Computed values

TaCu in P4/mmm, no. 123
functional: GGA-PBEsol
unit cell volume: 29.04 Å³
number of formula units Z: 1

B4N3As in Pmm2
functional: GFN1-xTB (tight binding)
unit cell volume: 61.10 Å³
number of atoms in the cell: 8